Calculated properties

Calculations on positive charge carriers (holes) in BiMg2O6As (Cmcm) with r²SCAN + spin-orbit coupling yield a highest power factor over relaxation time (300 K) of 17 ×10¹⁰ W/(m K² s), a highest power factor over relaxation time (600 K) of 26 ×10¹⁰ W/(m K² s) and a highest power factor over relaxation time (900 K) of 29 ×10¹⁰ W/(m K² s). Calculations on conduction electrons in Zn7CaO8 (P3m1) with r²SCAN + spin-orbit coupling yield a highest power factor over relaxation time (300 K) of 1.9 ×10¹⁰ W/(m K² s), a highest power factor over relaxation time (600 K) of 5.4 ×10¹⁰ W/(m K² s) and a highest power factor over relaxation time (900 K) of 9.7 ×10¹⁰ W/(m K² s).